{"compound": "Sr2Ni5Zn12", "space_group": "R-3m, no. 166", "method": "r2SCAN meta-GGA", "cell volume V (hexagonal axes) [Å³]": 868.7, "number of atoms in the cell": 57}
{"compound": "LaNiGe", "space_group": "P-6m2, no. 187", "method": "DFT (PBEsol)", "cell volume V [Å³]": 61.58, "number of formula units Z": 1}
{"compound": "Mo2IrCu", "space_group": "Pmm2, no. 25", "method": "DFT (PBE)", "conventional cell volume [Å³]": 57.88, "number of formula units Z": 1}
{"compound": "KCuBi2O6", "space_group": "R32, no. 155", "method": "DFT (PBE)", "unit-cell volume (hexagonal axes) [Å³]": 432.6, "number of atoms in the cell": 30}
{"compound": "cubic scandium mononitride", "method": "LDA+SOC", "unit cell volume [Å³]": 86.78, "number of formula units Z": 4}
{"compound": "OsHBr2Cl4", "space_group": "C2/m, no. 12", "method": "r2SCAN+D3(BJ)", "volume of the conventional unit cell (16 atoms) [Å³]": 393.6}
{"compound": "YZn4", "space_group": "I4/mmm, no. 139", "method": "r2SCAN meta-GGA", "volume of the unit cell [Å³]": 171.7, "number of formula units Z": 2, "volume per atom [Å³]": 17.17}
{"compound": "La2Pd4AuSn3", "space_group": "P-4m2, no. 115", "method": "r2SCAN meta-GGA", "conventional cell volume [Å³]": 223.8, "number of formula units Z": 1}
{"compound": "LaTh3Sb4", "space_group": "Cmmm, no. 65", "method": "r2SCAN+rVV10", "unit cell volume (16 atoms) [Å³]": 522.7, "volume per atom [Å³]": 32.67}
{"compound": "GaScIn2N4", "space_group": "Cm, no. 8", "method": "r2SCAN meta-GGA", "volume of the unit cell [Å³]": 185.7, "number of formula units Z": 2}
{"compound": "Pt2Mg3In", "space_group": "Pn-3m", "method": "PET-OMat-S (machine-learned potential)", "unit-cell volume (12 atoms) [Å³]": 254.4}
{"compound": "Co2Hf2NbN5", "space_group": "C2/m", "method": "r2SCAN meta-GGA", "volume of the unit cell (Z = 4) [Å³]": 427.2}
{"compound": "IrCo5", "space_group": "Cmmm, no. 65", "method": "MACE-MPA-0 (machine-learned potential)", "cell volume (12 atoms) [Å³]": 139.9}
{"compound": "Ge2Si3C3Sn2", "space_group": "R3m", "method": "r2SCAN+rVV10", "cell volume (hexagonal axes, 30 atoms) [Å³]": 484.1}
{"compound": "AuSiP", "space_group": "P63mc, no. 186", "method": "r2SCAN+rVV10", "volume of the conventional unit cell [Å³]": 120.3, "number of formula units Z": 2}
{"compound": "ordered Si0.125Ge0.875", "space_group": "Amm2, no. 38", "method": "DFT (PBE)", "unit-cell volume [Å³]": 375.7, "number of atoms in the cell": 16}